First-principles data

r2SCAN+rVV10 predicts that a film of NaF(100) on Ca2SnO4(101) has a work of separation (WoS) of 0.619 J m-2, a shortest distance across the interface of 2.26 Å and an interface dipole potential of -0.756 eV.
r2SCAN+rVV10 predicts that a film of Nb3B2(110) on Mo(110) has a work of separation (WoS) of 6.79 J m-2, a shortest distance across the interface of 2.27 Å and a ΔΦ (Nb3B2 relative to Mo) of 0.332 eV.
r2SCAN+rVV10 gives a film of Ca2Nb2O7(110) on tetragonal ZrO2(100) a work of separation (WoS) of 1.50 J m-2, a shortest distance across the interface of 1.95 Å and an interface dipole potential of 0.256 eV.
r2SCAN+rVV10 predicts that CuZn(110) in contact with TiN(110) has an interfacial cleavage energy of 2.84 J m-2, a min(W_sep, 2γ_metal) of 2.84 J m-2, a contact angle of 40.9 deg and an interfacial distance of 2.14 Å.
r2SCAN+rVV10 gives a film of SrRuO3(010) on Pt(100) a work of separation (WoS) of 2.51 J m-2, a shortest distance across the interface of 2.01 Å and a ΔΦ (SrRuO3 relative to Pt) of -1.03 eV.
r2SCAN+rVV10 gives a film of In4Sn3O12(001) on Cu2GeS3(010) a work of separation (WoS) of 1.13 J m-2, a shortest distance across the interface of 1.80 Å and an interface dipole potential of -0.09 eV.
r2SCAN+rVV10 gives Ag(111) in contact with Pt-terminated PtCoO2(0001) an interfacial cleavage energy of 3.75 J m-2, a min(W_sep, 2γ_metal) of 2.48 J m-2, a contact angle of 0 deg and an interfacial distance of 2.39 Å.
r2SCAN+rVV10 gives a film of ferroelectric orthorhombic ZrO2(100) on HfO2(010) [Pbca] a work of separation (WoS) of 3.64 J m-2, a shortest distance across the interface of 2.01 Å and an interface dipole potential of 0.24 eV.
r2SCAN+rVV10 predicts that P63/mmc MoS2(0001) on F-43m InAs(110), fit 2 has a work of separation (WoS) of 0.248 J m-2, a shortest distance across the interface of 3.16 Å and an interface dipole potential of 0.126 eV.
r2SCAN+rVV10 gives a film of Li2Se(110) on Ca2SnO4(010) a work of separation (WoS) of 1.33 J m-2, a shortest distance across the interface of 1.98 Å and an interface dipole potential of 0.02 eV.
r2SCAN+rVV10 gives P-4m2 AlInAs2(112) [zincblende (110)] on Ia-3 Dy2O3(110) a work of separation (WoS) of 0.956 J m-2, a shortest distance across the interface of 1.78 Å and an interface dipole potential of 2.21 eV.
r2SCAN+rVV10 predicts that Bi(0001) on Ti-ended Ti3AlC2(0001) (312 MAX structure) has an interfacial cleavage energy of 1.84 J m-2, a min(W_sep, 2γ_metal) of 0.62 J m-2, a contact angle of 0 deg and an interfacial distance of 2.45 Å.
r2SCAN+rVV10 gives a film of CuCl(110) on MgF2(110) a work of separation (WoS) of 0.23 J m-2, a shortest distance across the interface of 2.18 Å and an interface dipole potential of -0.07 eV.
r2SCAN+rVV10 gives Ni(111) in contact with β-gallia-type Ga2O3(010) (remark: this method failed a lab check: a work of adhesion's change between two substrates) an interfacial cleavage energy of 2.13 J m-2, a min(W_sep, 2γ_metal) of 2.13 J m-2 and a contact angle of 97.9 deg.
r2SCAN+rVV10 predicts that a film of PbF2(110) on Ca3WO6(10-1) has a work of separation (WoS) of 1.51 J m-2, a shortest distance across the interface of 2.23 Å and an interface dipole potential of -1.04 eV.
r2SCAN+rVV10 gives a film of YAg(100) on Si2CN4(100) (remark: this method failed a lab check: work of separation) a work of separation (WoS) of 2.20 J m-2.
r2SCAN+rVV10 predicts that a film of ScNi2(111) on B6O(0001) (remark: this method failed a lab check: work of separation) has a work of separation (WoS) of 3.92 J m-2.
r2SCAN+rVV10 gives a film of V3Sn(111) on MoGe2(001) a work of separation (WoS) of 4.45 J m-2, a shortest distance across the interface of 2.39 Å and a ΔΦ (V3Sn relative to MoGe2) of -0.24 eV.
r2SCAN+rVV10 gives a two-layer VSiTe3 slab (remark: this method failed a lab check: work of separation) a reversible work of separation per unit interface area of 0.297 J m-2.
r2SCAN+rVV10 gives P-62m TaN(10-10) on I4/mmm In(101) a work of separation (WoS) of 2.46 J m-2 and a shortest distance across the interface of 2.43 Å.
r2SCAN+rVV10 gives a film of Xe(111) on La3TaO7(110) a work of separation (WoS) of 0.201 J m-2, a shortest distance across the interface of 3.34 Å and an interface dipole potential of -0.289 eV.
r2SCAN+rVV10 predicts that Pm-3m ThRh3(110) on Fm-3m Co2FeAl(110) has a work of separation (WoS) of 4.47 J m-2, a shortest distance across the interface of 2.46 Å and a ΔΦ (ThRh3 relative to Co2FeAl) of -0.537 eV.
r2SCAN+rVV10 predicts that P63/mmc V2AlC(0001) on Fm-3m LuS(100) has a work of separation (WoS) of 2.53 J m-2, a shortest distance across the interface of 2.44 Å and a ΔΦ (V2AlC relative to LuS) of 2.45 eV.
r2SCAN+rVV10 gives a film of HoS(100) on Cr3C2(001) a work of separation (WoS) of 2.19 J m-2, a shortest distance across the interface of 2.39 Å and a ΔΦ (HoS relative to Cr3C2) of -2.40 eV.